When Pd2Ag9Au (P-1) is calculated with r²SCAN, the electronic density of states N(EF) with SO coupling is 0.29 per eV per atom.
When Se vacancy in BaLaAuSeS2 (Cmcm) (in the growth that favours it most) is calculated with r2SCAN+rVV10 with HSE06 band edges (remark: further charges may be stable), the formation energy at the VBM for charge state +2 is 1.07 eV, the formation energy at the VBM for charge state +1 is 1.88 eV, the formation energy at the VBM for charge state 0 is 2.11 eV, the formation energy at the VBM for charge state -1 is 4.23 eV and the formation energy at the VBM for charge state -2 is 6.29 eV.
We ran r²SCAN on the (01-13) facet of Au2In3 (P-3m1) and found that its workfunction is 4.31 eV.
We ran r2SCAN + spin-orbit coupling on Hg3SeS2 (Cmc2_1) (remark: The undoped crystal's own electrons and holes change the coefficient by 10 μV/K or more up to 10¹⁹ per cm³ at 300 K, up to 10²⁰ at 600 K and up to 10²⁰ at 900 K, and the second set's often at heavier doping and lower temperature too. Those values, of which some even have their sign reversed, hang on the gap, and on giving electrons and holes the same relaxation time. r2SCAN can close a real gap. HSE06 gives these bands a gap of 0.23 eV) and found that its intrinsic a-axis thermopower at 300 K is -57 μV K⁻¹, its intrinsic a-axis thermopower at 600 K is -56 μV K⁻¹, its intrinsic a-axis thermopower at 900 K is -54 μV K⁻¹, its intrinsic b-axis thermopower at 300 K is -56 μV K⁻¹, its intrinsic b-axis thermopower at 600 K is -55 μV K⁻¹ and its intrinsic b-axis thermopower at 900 K is -53 μV K⁻¹.
We ran r²SCAN on Li4PaO5 (I4/m) and found that its site-projected magnetic moment of Pa is 0.08 μB.
When holes in SrSi2O5 (Cmce) is calculated with HSE06 + spin-orbit coupling, the thermopower S with 1e+18 carriers/cm³ at 300 K is 651 μV K⁻¹, the thermopower S with 1e+19 carriers/cm³ at 300 K is 453 μV K⁻¹, the thermopower S with 1e+20 carriers/cm³ at 300 K is 257 μV K⁻¹ and the thermopower S with 1e+21 carriers/cm³ at 300 K is 77 μV K⁻¹.
We ran r2SCAN with HSE06 band edges on AlN(000-1) with a Rh2Sn overlayer (remark: this method failed its lab check) and found that its n-type Schottky barrier is 3.95 eV and its p-type Schottky barrier is 1.66 eV.
When LiTlNpBr5 (C2/c) is calculated with r2SCAN+rVV10, the magnetic moment is 0.50 μ_B/atom.